DFT results

Q: What does DFT (PBEsol) give for NaLi2P (No. 225)?
A: The elastic constant C44 is 34.07 GPa, the Poisson's ratio (Hill average) is 0.203, the longitudinal speed of sound in a polycrystal is 6.539 km/s, the transverse speed of sound in a polycrystal is 3.993 km/s and the elastic Debye temperature is 533.1 K.